Calculated properties

Task: estimate the DFT (PBEsol) result for δ-titanium hydride [Fm$\bar{3}$m] (biaxially strained by -4.5% in the (001) plane, cell otherwise fixed).
Answer: density of states within about 0.2 eV of the Fermi level 0.444 states/eV per atom, mean Fermi velocity 2.168 10⁵ m/s, Drude plasma energy (mean over directions) 3.239 eV, Drude plasma energy (in the basal plane) 3.294 eV, Drude plasma energy (along c) 3.126 eV and resistivity times mean free path, ρλ (mean over directions) 12.11 10⁻¹⁶ Ω m²

Q: What does PW91 give for WNb [Pm-3m]?
A: The density of states within about 0.2 eV of the Fermi level is 0.612 states/eV per atom.

Q: What does DFT (PBEsol) give for RuIr [P-3m1]?
A: The density of states within about 0.2 eV of the Fermi level is 0.849 states/eV per atom, the mean Fermi velocity is 5.376 10⁵ m/s, the shear modulus (Hill average) is 180.4 GPa, the Young's modulus (Hill average) is 465.8 GPa, the elastic constant C11 is 660.5 GPa and the elastic constant C12 is 218.2 GPa.

Q: What does DFT (PBEsol) give for Sc2BC2 [I4/mmm]?
A: The density of states within about 0.2 eV of the Fermi level is 0.366 states/eV per atom, the Drude plasma energy (mean over directions) is 3.975 eV, the Drude plasma energy (in the basal plane) is 3.091 eV, the Drude plasma energy (along c) is 5.320 eV, the resistivity times mean free path, ρλ (mean over directions) is 14.77 10⁻¹⁶ Ω m² and the resistivity times mean free path, ρλ (in the basal plane) is 19.08 10⁻¹⁶ Ω m².

Task: estimate the vdW-DF result for Ga$_{2}$PAs [R$\bar{3}$m].
Answer: density of states within about 0.2 eV of the Fermi level 0.550 states/eV per atom and mean Fermi velocity 7.386 10⁵ m/s

Task: estimate the SCAN result for ZrNi$_{2}$Sn [Fm$\bar{3}$m].
Answer: density of states within about 0.2 eV of the Fermi level 0.534 states/eV per atom and mean Fermi velocity 4.022 10⁵ m/s

Q: What does rSCAN give for CaCuP [P6$_{3}$/mmc] (remark: doubtful)?
A: The density of states within about 0.2 eV of the Fermi level is 0.048 states/eV per atom.

Task: estimate the DFT (PBEsol) result for VFe$_{2}$Cd [Fm$\bar{3}$m] (remark: doubtful).
Answer: density of states within about 0.2 eV of the Fermi level 0.952 states/eV per atom, mean Fermi velocity 1.835 10⁵ m/s, spin polarisation near the Fermi level -51.08 %, shear modulus (Hill average) 52.19 GPa, Young's modulus (Hill average) 141.8 GPa and elastic constant C11 207.7 GPa

Task: estimate the rev-vdW-DF2 result for a sheet of ZrTe2 (two layers, parallel, Te over Zr).
Answer: density of states within about 0.2 eV of the Fermi level 0.316 states/eV per atom

Q: What does DFT (PBE) give for Ga$_{2}$PSb [P3m1]?
A: The density of states within about 0.2 eV of the Fermi level is 0.056 states/eV per atom.

Q: What does DFT (PBEsol) give for W$_{2}$Mo [I4/mmm]?
A: The density of states within about 0.2 eV of the Fermi level is 0.514 states/eV per atom, the mean Fermi velocity is 7.351 10⁵ m/s, the Drude plasma energy (mean over directions) is 7.863 eV, the Drude plasma energy (in the basal plane) is 7.879 eV, the Drude plasma energy (along c) is 7.831 eV and the resistivity times mean free path, ρλ (mean over directions) is 7.376 10⁻¹⁶ Ω m².

Task: estimate the DFT (PBE) result for RuCu$_{2}$Al [Fm$\bar{3}$m] (using the ZrCu$_{2}$Al cell parameters).
Answer: density of states within about 0.2 eV of the Fermi level 0.729 states/eV per atom and mean Fermi velocity 3.314 10⁵ m/s

Task: estimate the DFT (LDA) result for CaCu5-type SrCu$_{5}$.
Answer: density of states within about 0.2 eV of the Fermi level 0.489 states/eV per atom

Q: What does DFT (PBE) give for VNbO4 [P-4m2] (at 6 GPa)?
A: The density of states within about 0.2 eV of the Fermi level is 0.267 states/eV per atom, the spin polarisation near the Fermi level is 80.96 % and the largest spin moment on one atom is 1.584 μB.

Q: What does optB88-vdW give for a (0 1 0) slab of ZrTiSi$_{4}$ [Amm2] (3.6 Å slab)?
A: The density of states within about 0.2 eV of the Fermi level is 1.016 states/eV per atom.

Q: What does DFT (r2SCAN) give for TaCoNiAl [P4mm] (using the TaRuNiAl cell parameters)?
A: The density of states within about 0.2 eV of the Fermi level is 0.451 states/eV per atom, the mean Fermi velocity is 4.491 10⁵ m/s, the spin polarisation near the Fermi level is 17.34 % and the largest spin moment on one atom is 1.539 μB.

Task: estimate the DFT (PBEsol) result for rock-salt ScAs [Fm-3m] (at 15 GPa).
Answer: density of states within about 0.2 eV of the Fermi level 0.137 states/eV per atom, shear modulus (Hill average) 72.53 GPa, Young's modulus (Hill average) 187.1 GPa, elastic constant C11 354.3 GPa, elastic constant C12 45.68 GPa and elastic constant C44 41.38 GPa

Q: What does DFT (LDA) give for PtCuSn2 [P-3m1] (+1% biaxial strain in the (0001) plane)?
A: The density of states within about 0.2 eV of the Fermi level is 0.359 states/eV per atom, the mean Fermi velocity is 9.422 10⁵ m/s, the energy relative to the unstrained cell is 2.057 meV/atom and the mean in-plane stress, positive in tension is 1.800 GPa.

Task: estimate the DFT (r2SCAN) result for Ta$_{2}$RuAg [I4/mmm].
Answer: density of states within about 0.2 eV of the Fermi level 0.677 states/eV per atom, mean Fermi velocity 5.086 10⁵ m/s, Drude plasma energy (mean over directions) 5.735 eV, Drude plasma energy (in the basal plane) 5.880 eV, Drude plasma energy (along c) 5.433 eV and resistivity times mean free path, ρλ (mean over directions) 8.712 10⁻¹⁶ Ω m²

Task: estimate the DFT (PBEsol) result for NbZr$_{3}$N$_{4}$ [P4/mmm].
Answer: density of states within about 0.2 eV of the Fermi level 0.368 states/eV per atom

Task: estimate the DFT (PBEsol) result for RuIrCuAg [P4mm].
Answer: density of states within about 0.2 eV of the Fermi level 0.613 states/eV per atom, shear modulus (Hill average) 105.6 GPa, Young's modulus (Hill average) 272.2 GPa, elastic constant C11 415.5 GPa, elastic constant C12 110.5 GPa and elastic constant C13 164.2 GPa

Q: What does DFT (LDA) give for CaCu$_{5}$ [P6/mmm] (using the YCu$_{5}$ cell parameters)?
A: The density of states within about 0.2 eV of the Fermi level is 0.440 states/eV per atom.

Q: What does DFT (PBEsol) give for β-cobalt aluminide (biaxial ε$_{∥}$ = +1.6%, (001) plane)?
A: The density of states within about 0.2 eV of the Fermi level is 0.458 states/eV per atom, the mean Fermi velocity is 3.078 10⁵ m/s, the Drude plasma energy (mean over directions) is 3.999 eV, the Drude plasma energy (in the basal plane) is 4.068 eV, the Drude plasma energy (along c) is 3.856 eV and the resistivity times mean free path, ρλ (mean over directions) is 16.53 10⁻¹⁶ Ω m².

Task: estimate the DFT (PBEsol) result for LaRuSi [P6$_{3}$/mmc].
Answer: density of states within about 0.2 eV of the Fermi level 0.712 states/eV per atom, Drude plasma energy (mean over directions) 4.234 eV, Drude plasma energy (in the basal plane) 4.335 eV, Drude plasma energy (along c) 4.024 eV, resistivity times mean free path, ρλ (mean over directions) 14.54 10⁻¹⁶ Ω m² and resistivity times mean free path, ρλ (in the basal plane) 14.61 10⁻¹⁶ Ω m²

Task: estimate the MS2 result for B1 cadmium telluride.
Answer: density of states within about 0.2 eV of the Fermi level 0.389 states/eV per atom and mean Fermi velocity 5.811 10⁵ m/s

Task: estimate the DFT (r2SCAN) result for diyttrium carbide [R$\bar{3}$m] (biaxial ε$_{∥}$ = -3%, (0001) plane).
Answer: density of states within about 0.2 eV of the Fermi level 0.738 states/eV per atom, mean Fermi velocity 2.648 10⁵ m/s, Drude plasma energy (mean over directions) 2.750 eV, Drude plasma energy (in the basal plane) 3.106 eV, Drude plasma energy (along c) 1.841 eV and resistivity times mean free path, ρλ (mean over directions) 18.53 10⁻¹⁶ Ω m²

Task: estimate the DFT (LDA) result for L12 Pt$_{3}$Sn.
Answer: density of states within about 0.2 eV of the Fermi level 0.291 states/eV per atom, mean Fermi velocity 3.175 10⁵ m/s, Drude plasma energy (mean over directions) 2.406 eV and resistivity times mean free path, ρλ (mean over directions) 30.00 10⁻¹⁶ Ω m²

Q: What does DFT (PBEsol) give for Y$_{2}$Si [R$\bar{3}$m]?
A: The density of states within about 0.2 eV of the Fermi level is 1.121 states/eV per atom, the mean Fermi velocity is 2.477 10⁵ m/s, the Drude plasma energy (mean over directions) is 2.794 eV, the Drude plasma energy (in the basal plane) is 2.777 eV, the Drude plasma energy (along c) is 2.827 eV and the resistivity times mean free path, ρλ (mean over directions) is 21.35 10⁻¹⁶ Ω m².

Q: What does SCAN give for Mn$_{3}$SnN [Pm$\bar{3}$m] (using the Mn$_{3}$GaN cell parameters)?
A: The density of states within about 0.2 eV of the Fermi level is 1.044 states/eV per atom, the spin polarisation near the Fermi level is -50.54 % and the largest spin moment on one atom is 2.977 μB.
Measurements on unstrained Mn3SnN (T1 tetragonal (c/a > 1)) find an ordered moment of 3.5 μB (for Mn, Mn(III) site, approximate, preliminary data, neutron diffraction).

Task: estimate the r2SCAN+rVV10 result for TiNb$_{2}$Ru$_{3}$ [P4/mmm].
Answer: density of states within about 0.2 eV of the Fermi level 0.931 states/eV per atom

Task: estimate the DFT (r2SCAN) result for CsCl-type ruthenium monosilicide (remark: doubtful).
Answer: density of states within about 0.2 eV of the Fermi level 0.105 states/eV per atom

Task: estimate the DFT (r2SCAN) result for TaNb$_{3}$As$_{2}$P$_{2}$ [Cm] (biaxial ε$_{∥}$ = -1%, (001) plane).
Answer: density of states within about 0.2 eV of the Fermi level 0.152 states/eV per atom, energy relative to the unstrained cell 3.301 meV/atom and mean in-plane stress, positive in tension -3.048 GPa